orthorhombic Cs1 Cu1 F6 Sc1 (Imma) | r2SCAN+U | energy above hull 0.0 meV/atom | density 3.96 g/cm³
tetragonal F5 O1 Ru1 Tl2 (I4mm) | r2SCAN meta-GGA | energy above hull 29 meV/atom | cohesive energy 3.84 eV/atom | density 6.58 g/cm³ | formation energy with spin-orbit coupling -1.832 eV/atom
CdTe (Pmmn) | r2SCAN+rVV10 | energy above hull 87 meV/atom | cohesive energy 2.35 eV/atom | density 5.81 g/cm³ | formation energy with spin-orbit coupling -0.422 eV/atom [experiment: CdTe (F-43m): cohesive energy 96 kcal/mol (four-coordinate structure), formation enthalpy -92.5 kJ/mol (single crystal, 298 K); CdTe (zincblende, F-43m): density 5.8 g/cm³ (300 K)]
orthorhombic Ba4 Na2 O11 W2 (Amm2) | r2SCAN meta-GGA | energy above hull 0.0 meV/atom | cohesive energy 5.80 eV/atom | density 6.35 g/cm³ | formation energy with spin-orbit coupling -2.770 eV/atom